compound & symmetry & functional & remark & result \\
\hline
NbCaNaO₄ & No. 63 & r²SCAN & - & unsigned quadrupole coupling constant (QCC) of Ca 1.78 MHz; highest zero-field quadrupole resonance frequency of the Ca nuclei 0.346 MHz; electric field gradient Vzz at Nb -2.47 ×10²¹ V/m²; asymmetry parameter of the electric field gradient at Nb 0.79; unsigned quadrupole coupling constant (QCC) of Nb 19.1 MHz; highest zero-field quadrupole resonance frequency of the Nb nuclei 3.01 MHz \\
Pnma Ca2Sn(100) on P63mc GaN(10-10) & - & r2SCAN+rVV10 & - & work of separation W_sep 1.68 J/m2; shortest interatomic distance across the interface 2.33 Å; interfacial dipole -1.52 eV \\
Pt₃PdMg₂Si₄ & No. 115 & r²SCAN & - & electric field gradient Vzz at Mg 0.56 ×10²¹ V/m²; asymmetry parameter of the electric field gradient at Mg 0.00; unsigned quadrupole coupling constant (QCC) of Mg 2.69 MHz; highest zero-field quadrupole resonance frequency of the Mg nuclei 0.807 MHz; electric field gradient Vzz at Pd 2.50 ×10²¹ V/m²; asymmetry parameter of the electric field gradient at Pd 0.00 \\
SrScNi10 & Pmmm & r²SCAN & metallic, and in good metals electrons carry most of the heat & ratio of bulk to shear moduli (K/G) 2.11; speed of longitudinal sound waves 5.63 km s⁻¹; shear wave velocity 3.04 km s⁻¹; mean sound speed 3.39 km s⁻¹; T_Debye 426 K; κph,min 1.2 W/m·K \\